Computed values

Compound  Symmetry  Theory  Atomic volume [Å3/atom]
K3Ti2O4F3  Fmm2  r²SCAN+rVV10  13.5
BaBeGe2Te6  No. 1  DFT-r2SCAN  33.3